crystal; symmetry; theory; mean altermagnetic splitting in HSE06 [eV]
I4 Na2 V1; I4₁/amd; HSE06; 0.030
Cl2 Mn2 Te1; Ibam; a test of r2SCAN+rVV10's magnetic order (no splitting calculated); 0.000